Computed values

| Crystal | Space group | Case | Functional | Remark | Result |
|---|---|---|---|---|---|
| CaMgMn4O10 | Amm2 | - | GGA-PBEsol | not the ground state | magnetic moment 0.7 μB per atom |
| orthorhombic Mg3FeSi2O8 | Pmc2_1, orthorhombic | at T = 300 K | r²SCAN+U | - | lattice thermal conductivity κL of an individual 100 nm crystallite along the a axis 6.4 W m⁻¹ K⁻¹; intragranular κ_lat along the b axis (grain size 100 nm) 6.3 W m⁻¹ K⁻¹; lattice thermal conductivity along the c axis within a single 100 nm grain 3.3 W m⁻¹ K⁻¹ |
| triclinic Li2FeTeO6 | P1, triclinic | - | r²SCAN+U shifted to the HSE06 gap | - | refractive index at 589 nm in a direction 63° from the a axis 2.27; refractive index (589 nm, 10° from c) 3.40; refractive index at 589 nm in a direction 29° from the a axis 3.79 |
| tetragonal SrSnSe2F | P4/nmm, tetragonal | - | r²SCAN | - | mean atoms-in-molecules (AIM) charge on Sr 1.62 e; mean atoms-in-molecules (AIM) charge on Sn 1.09 e; mean atoms-in-molecules (AIM) charge on Se -0.92 e; mean atoms-in-molecules (AIM) charge on F -0.86 e |
| cubic Fe15Ir | Pm-3m, cubic | - | GGA-PBEsol | - | resistivity ρ at 300 K 15 uOhm cm |
| orthorhombic Mn3Pd3Pt2 | Cmmm, orthorhombic | - | r²SCAN | - | d ln M/d ln V 0.37; bulk modulus 167 GPa |
| monoclinic KHgPS4 | P2_1/m, monoclinic | - | r²SCAN+rVV10 | - | energy spacing of the two uppermost valence bands 0.02 eV |
| orthorhombic-I hafnium oxide | Pbca, orthorhombic | erbium substituting for hafnium | r²SCAN with HSE06 band edges | - | zero-phonon line (ZPL) for electron capture at q = 0 5.11 eV; reorganisation energy λ for electron capture by a centre of charge 0 1.13 eV; average phonon energy ⟨ħω⟩ for electron trapping at a defect of charge 0 51 meV; lower limit on the Huang–Rhys factor for electron capture by a center of charge 0 22.2; classical activation energy for non-radiative electron capture by a centre of charge 0 3.50 eV; vertical emission energy for radiative electron capture by the 0 state 3.98 eV |
| tetragonal YAu2GaAl | P4/nmm, tetragonal | - | r²SCAN | - | bulk modulus K 113 GPa |
| orthorhombic ScHfAg | Cmcm, orthorhombic | - | r²SCAN | - | nearest-neighbour bond length d(Sc–Ag) 2.97 Å; nearest-neighbour bond length d(Hf–Ag) 3.01 Å |
| Ca2Ag5Zn | Cmcm | - | r²SCAN | - | real part of the dielectric function at 633 nm -17; imaginary part of the dielectric constant at a wavelength of 633 nm 10 |
| monoclinic Cu4PtO5 | P2/m, monoclinic | at T = 300 K | r²SCAN | - | lattice thermal conductivity κL of an individual 100 nm crystallite along the a axis 17 W m⁻¹ K⁻¹; intragranular κ_lat along the b axis (grain size 100 nm) 15 W m⁻¹ K⁻¹; lattice thermal conductivity along the c axis within a single 100 nm grain 16 W m⁻¹ K⁻¹ |
| tetragonal YPS4 (yttrium thiophosphate) | I4_1/acd, tetragonal | - | r²SCAN shifted to the HSE06 gap | - | direct absorption edge (α = 1 μm⁻¹) 3.27 eV; calculated absorption onset relative to the band gap 0.07 eV; direct absorption edge (α = 10 μm⁻¹) 4.12 eV; α_direct at λ = 589 nm 0.00 per μm; ideal solar cell efficiency η (thickness L = 0.5 μm, direct absorption) 2.2 % |
| triclinic C8H18N2S | P-1, triclinic | - | r²SCAN+rVV10 | - | energy spacing of the two uppermost valence bands 0.01 eV |
| trigonal Sc3AgGa2 | P-3m1, trigonal | - | r²SCAN | - | electronic DOS at the Fermi energy 0.61 per eV per atom |
| hexagonal CoRu3 | P-6m2, hexagonal | - | r²SCAN | - | averaged Co self-IFC 120 N/m; averaged Ru self-IFC 249 N/m |
| monoclinic Bi2NiTiO6 | P2_1/c, monoclinic | - | r²SCAN+U | - | ∂Eg/∂p -1.9 meV/GPa; calculated V(dE_g/dV) 0.33 eV; calculated hydrostatic deformation potential of the lowest direct gap (dE/d ln V) -0.03 eV; d ln M/d ln V 0.02; bulk modulus 173 GPa |
| Cs2Cu3SbF11 | Cm | - | r²SCAN+U | - | G 18 GPa; Young's modulus E 46 GPa |
| Ba3SiO5 | I4/mcm | - | r²SCAN | - | rms vibrational amplitude of barium along a single axis at T = 298 K 0.093 Å; rms vibrational amplitude of silicon along a single axis at T = 298 K 0.076 Å; rms vibrational amplitude of oxygen along a single axis at T = 298 K 0.118 Å |
| rhombohedral Y8Ge3SbTe4 | R-3m, rhombohedral | - | r²SCAN+rVV10 | - | mean atoms-in-molecules (AIM) charge on Y 1.73 e; mean atoms-in-molecules (AIM) charge on Ge -2.12 e; mean atoms-in-molecules (AIM) charge on Sb -1.81 e; mean atoms-in-molecules (AIM) charge on Te -1.42 e |
| KSbBr4 | C2/c | - | r²SCAN+rVV10 | - | electric field gradient (EFG) Vzz at potassium nuclei 0.86 ×10²¹ V/m²; EFG asymmetry parameter η at the K site 0.95; magnitude of the K quadrupole coupling constant 1.25 MHz; max. NQR freq. (K) 0.711 MHz; electric field gradient (EFG) Vzz at antimony nuclei -1.84 ×10²¹ V/m²; EFG asymmetry parameter η at the Sb site 0.99 |
| orthorhombic YSiO2N | Cmcm, orthorhombic | - | r²SCAN | - | elastic stiffness C11 192 GPa; elastic stiffness C12 61.5 GPa; elastic stiffness C13 122 GPa; elastic stiffness C22 210 GPa; elastic stiffness C23 120 GPa; elastic stiffness C33 289 GPa |
| tetradymite (Bi2Te2S) | R-3m | (0001) surface | band alignment in G0W0 (on r²SCAN's bands) | - | surface IP (G0W0) 5.65 eV; electron affinity χ of the lowest-energy surface from G_0W_0 4.92 eV |
| monoclinic NaBiSiS4 | P2_1/c, monoclinic | - | r²SCAN | - | electric field gradient (EFG) Vzz at sodium nuclei 0.44 ×10²¹ V/m²; EFG asymmetry parameter η at the Na site 0.80; magnitude of the Na quadrupole coupling constant 1.11 MHz; max. NQR freq. (Na) 0.609 MHz; electric field gradient (EFG) Vzz at bismuth nuclei 13.2 ×10²¹ V/m²; EFG asymmetry parameter η at the Bi site 0.89 |
| cubic Cs2KSmCl6 | Fm-3m, cubic | hole-type charge carriers | HSE | - | S (900 K, doping 1e+18 cm⁻³) 834 μV K⁻¹; S (900 K, doping 1e+19 cm⁻³) 635 μV K⁻¹; S (900 K, doping 1e+20 cm⁻³) 437 μV K⁻¹; S (900 K, doping 1e+21 cm⁻³) 238 μV K⁻¹ |
| monoclinic Rb3Y2UTe6 | C2/m, monoclinic | - | r²SCAN+rVV10 | - | calculated minimum direct band gap 0.47 eV; calculated Eg^SOC 0.25 eV |
| Nb4CoP | P4/mcc | - | r²SCAN | - | electron–phonon coupling constant λ 0.56; share of the total EPC constant due to the three lowest-frequency phonon branches 10 %; superconducting critical temperature Tc 2.6 K; Tc^aniso 2.6 K; McMillan Tc 2.9 K; Tc^AD 3.0 K |
| cubic NbMn4Fe | F-43m, cubic | - | r²SCAN | - | mean atoms-in-molecules (AIM) charge on Nb 0.86 e; mean atoms-in-molecules (AIM) charge on Mn -0.23 e; mean atoms-in-molecules (AIM) charge on Fe 0.06 e |
| trigonal Li3CeBi2 | P-3m1, trigonal | - | HSE | - | electronic part of the relative permittivity (εel) 14.2; refraction index 3.77; linear birefringence 0.019; electronic zero-frequency reflectivity R(0) 0.338; electronic polarizability 28.3 Å³ per formula unit |
| delta-AuSn | - | +3% strain applied along the [1-100] axis | r²SCAN | - | D(E) averaged from about 0.2 eV below to about 0.2 eV above EF 0.325 states/eV per atom; mean Fermi speed 11.68 10⁵ m/s; strain energy per atom 3.317 meV atom⁻¹; uniaxial tensile stress (negative in compression) 1.439 GPa |
| Rb3TlTe4 | Immm | - | r²SCAN+rVV10 | - | hull distance 93 meV atom⁻¹; atomization energy per atom 2.62 eV per atom; mass density 4.44 g cm⁻³; energy of formation including the spin-orbit interaction -0.750 eV per atom |
| hexagonal Zr5GeSb3 | P6_3/mcm, hexagonal | - | r²SCAN | - | Sb 5s orbital occupancy per atom 1.5; band center ε_5s − EF of occupied Sb states -10.57 eV; Sb 5p orbital occupancy per atom 3.5; band center ε_5p − EF of occupied Sb states -4.01 eV |